Calculated properties

| formula | symmetry | system | functional | result |
|---|---|---|---|---|
| Zn8TeSe7 | No. 216 | Se 3d5/2 XPS peak | HSE06 hybrid DFT | core-level binding energy referenced to the VBM 52.74 eV |
| SrY2O4 | Pnma | Sr 3d core level, reference: strontium, in space group 225 | r2SCAN meta-GGA | core-level binding energy referenced to the VBM 131.31 eV; core-level binding energy shift -2.89 eV; initial-state contribution to the core-level shift -4.49 eV; final-state relaxation component of ΔBE 1.60 eV |